First-principles data

monoclinic AgAlBr<sub>2</sub>Cl<sub>2</sub> in Cm; PET-OMAD-S+D3(BJ) (machine-learned potential); volume of the unit cell 273.1 Å³; number of formula units Z 2
rhombohedral Al<sub>4</sub>Cu in R-3m; r2SCAN+SOC; conventional cell volume (hexagonal axes, Z = 3) 223.8 Å³
tetragonal FeGa<sub>2</sub>NiPt<sub>2</sub>Ti<sub>2</sub> in P-4m2; r2SCAN meta-GGA; unit cell volume (Z = 1) 111.8 Å³; volume per atom 13.97 Å³
monoclinic GeHgNa<sub>2</sub>SSe<sub>3</sub> in Cm; HSE06 hybrid DFT; unit cell volume (16 atoms) 418.7 Å³; volume per atom 26.17 Å³
monoclinic MoTa in C2/m; EAM (force field); volume of the conventional unit cell 200.9 Å³; number of formula units Z 6
tetragonal Al<sub>4</sub>AsPSb<sub>2</sub> in I-42m; MACE-MPA-0 (machine-learned potential); unit cell volume 817.6 Å³; number of atoms in the cell 32; volume per atom 25.55 Å³
hexagonal Al<sub>6</sub>CoSi<sub>2</sub> in P-62m; r2SCAN meta-GGA; unit cell volume 136.0 Å³; number of formula units Z 1
tetragonal GePRu<sub>2</sub>Y in I4mm; r2SCAN meta-GGA; volume of the conventional unit cell (Z = 2) 165.5 Å³